r2SCAN, harmonic, at constant volume gives ZrNbAl6 (P4/mmm) a C_v (r2SCAN, harmonic, T = 298 K) of 176.0 J/(mol K).